First-principles data

Compound, Space group, Theory, Result
Ag2 Au2 Sn1, #127, r²SCAN, ΔE_hull 90 meV/atom; cohesive energy of the solid 3.17 eV/atom; N(EF) 0.29 per eV per atom; bare Sommerfeld coefficient 3.45 mJ/(mol K²); ρ_calc 12.36 g/cm3; energy of formation including the spin-orbit interaction 0.004 eV/atom
Fe1 Hf5 Mn4, #123, r²SCAN, ΔE_hull 125 meV/atom; cohesive energy of the solid 4.97 eV/atom; N(EF) 0.86 per eV per atom; bare Sommerfeld coefficient 20.3 mJ/(mol K²); ρ_calc 11.5 g/cm3; energy of formation including the spin-orbit interaction -0.039 eV/atom
Cu1 In1 S1 Te1, #24, GGA-PBEsol, lowest zone-center optical phonon frequency (negative if imaginary) 56.29 1/cm; average linear thermal expansion coefficient at room temperature 7.078 ppm/°C; Gruneisen gamma at room temperature 0.822; constant-pressure heat capacity (Cp) at room temperature 95.04 J/(mol K); 298.15 K entropy 155.68 J/(mol K)
Al3 Ti4, #191, PBEsol+DMFT, Sommerfeld coefficient γ 10.920 mJ/(mol K²)
B2 Co5 Sc2 Zr1, #127, r²SCAN, ΔE_hull 66 meV/atom; cohesive energy of the solid 5.39 eV/atom; N(EF) 0.21 per eV per atom; bare Sommerfeld coefficient 4.9 mJ/(mol K²); ρ_calc 6.83 g/cm3
C2 Nb3 Sn2 Zr1, #156, r²SCAN, ΔE_hull 8 meV/atom; cohesive energy of the solid 6.42 eV/atom; N(EF) 0.51 per eV per atom; bare Sommerfeld coefficient 9.52 mJ/(mol K²); ρ_calc 8.01 g/cm3; energy of formation including the spin-orbit interaction -0.578 eV/atom
TaCuGa, Amm2, r²SCAN, ΔE_hull 39 meV/atom; cohesive energy of the solid 5.11 eV/atom; N(EF) 0.34 per eV per atom; bare Sommerfeld coefficient 2.37 mJ/(mol K²); ρ_calc 12.23 g/cm3; energy of formation including the spin-orbit interaction -0.217 eV/atom
N4 Ti1 W1 Zr2, #12, PBEsol+DMFT, Sommerfeld coefficient γ 5.000 mJ/(mol K²)